{"compound": "wurtzite magnesium telluride", "space_group": "P6_3mc", "method": "r²SCAN", "conventional cell volume [Å³]": 135.3, "number of formula units Z": 2}
{"compound": "rhombohedral NaScGaZr2N5", "space_group": "R3m", "method": "r²SCAN", "conventional cell volume (hexagonal axes) [Å³]": 372.6, "number of atoms in the cell": 30}
{"compound": "Ti3Tc2Pd", "space_group": "P4/mmm", "method": "r²SCAN", "conventional cell volume (6 atoms) [Å³]": 90.36}
{"compound": "rhombohedral MgHgS2", "space_group": "R3m", "method": "PBEsol+D3(BJ)", "conventional cell volume (hexagonal axes) [Å³]": 285.2, "number of formula units Z": 3, "volume per atom [Å³]": 23.76}
{"compound": "monoclinic Sn3CdO4", "space_group": "C2/m", "method": "rev-vdW-DF2", "conventional cell volume [Å³]": 528.9, "number of formula units Z": 4}
{"compound": "trigonal MgCuZn4O6", "space_group": "P3m1", "method": "CHGNet 0.3.0 (machine-learned potential)", "conventional cell volume (12 atoms) [Å³]": 147.2}
{"compound": "monoclinic Y2NiF8", "space_group": "C2/m", "method": "PET-OMat-S (machine-learned potential)", "conventional cell volume (Z = 2) [Å³]": 295.7, "volume per atom [Å³]": 13.44}
{"compound": "BaY2O4", "space_group": "Fd-3m", "method": "GGA-PBEsol", "conventional cell volume (56 atoms) [Å³]": 965.3}
{"compound": "La3SiH4", "space_group": "P4/mmm", "method": "r²SCAN", "conventional cell volume (8 atoms) [Å³]": 140.2}
{"compound": "rhombohedral BiSb3Se4Te2", "space_group": "R3m", "method": "r²SCAN+rVV10", "conventional cell volume (hexagonal axes, 30 atoms) [Å³]": 880.6, "volume per atom [Å³]": 29.35}
{"compound": "Zn3S2Se", "space_group": "P3m1", "method": "DFT-LDA", "conventional cell volume [Å³]": 120.0, "number of formula units Z": 1}
{"compound": "Sb2AlP3", "space_group": "I-4m2", "method": "GGA-PBEsol", "conventional cell volume [Å³]": 297.3, "number of formula units Z": 2, "volume per atom [Å³]": 24.77}
{"compound": "orthorhombic Hf2ZrGeO8", "space_group": "Cmmm", "method": "r²SCAN", "conventional cell volume (Z = 2) [Å³]": 281.5}
{"compound": "tetragonal Tl2CdSnSe4", "space_group": "I-42m", "method": "PBE+D3", "conventional cell volume (16 atoms) [Å³]": 441.9}
{"compound": "tetragonal Ta2Co", "space_group": "I4/mcm", "method": "BEEF-vdW", "conventional cell volume (Z = 4) [Å³]": 187.5}
{"compound": "Pt2NiCuAl6", "space_group": "Cm", "method": "r²SCAN+rVV10", "conventional cell volume [Å³]": 300.1, "number of formula units Z": 2, "volume per atom [Å³]": 15.01}